Calculated properties

When monoclinic Sr₃CuIrO₆ [C2/c] is calculated with r²SCAN, the average Sr Bader charge is 1.59 e, the average Cu Bader charge is 1.02 e, the average Ir Bader charge is 1.65 e and the average O Bader charge is -1.24 e.
When orthorhombic Tl₂P₂S₆ [Immm] is calculated with r²SCAN, the average Tl Bader charge is 0.69 e, the average P Bader charge is 1.74 e and the average S Bader charge is -0.81 e.
When orthorhombic KTl₃Cl₄ [Cmmm] is calculated with r2SCAN+rVV10, the average K Bader charge is 0.85 e, the average Tl Bader charge is 0.72 e and the average Cl Bader charge is -0.76 e.
When hexagonal Mg₃PdAl₃Sn₂ [P6̄2m] is calculated with r²SCAN, the average Mg Bader charge is 1.57 e, the average Pd Bader charge is -3.70 e, the average Al Bader charge is 1.16 e and the average Sn Bader charge is -2.25 e.
We ran r2SCAN+rVV10 on rhombohedral BaSrPdZn [R3m] and found that its average Ba Bader charge is 0.90 e, its average Sr Bader charge is 0.84 e, its average Pd Bader charge is -1.37 e and its average Zn Bader charge is -0.37 e.
When C18H13Cl2NO3 [P-1] is calculated with r2SCAN+rVV10, the average C Bader charge is 0.24 e, the average H Bader charge is 0.07 e, the average O Bader charge is -1.17 e, the average N Bader charge is -1.24 e and the average Cl Bader charge is -0.23 e.
When orthorhombic La₅MgZn₆ [Immm] is calculated with r²SCAN, the average La Bader charge is 1.11 e, the average Mg Bader charge is 1.42 e and the average Zn Bader charge is -1.16 e.
We ran r²SCAN on orthorhombic Na₂PdO₂ [Immm] and found that its average Na Bader charge is 0.85 e, its average Pd Bader charge is 0.63 e and its average O Bader charge is -1.17 e.
We ran r²SCAN on tetragonal Hf₄CoSi [I422] and found that its average Hf Bader charge is 0.84 e, its average Co Bader charge is -1.48 e and its average Si Bader charge is -1.89 e.
When tetragonal TaV₅Mo₄ [P4/mmm] is calculated with r²SCAN, the average Ta Bader charge is -0.19 e, the average V Bader charge is 0.57 e and the average Mo Bader charge is -0.66 e.
When monoclinic Ca₃AlN₃ [P2₁/c] is calculated with r²SCAN, the average Ca Bader charge is 1.42 e, the average Al Bader charge is 2.42 e and the average N Bader charge is -2.23 e.
When Tl3PaGe2Te6 [C2/m] is calculated with r2SCAN+rVV10, the average Tl Bader charge is 0.45 e, the average Pa Bader charge is 1.85 e, the average Ge Bader charge is 0.51 e and the average Te Bader charge is -0.70 e.